1. Si2V3 [P4/mbm, tetragonal]: r2SCAN meta-GGA cell volume V (10 atoms) 130.5 Å³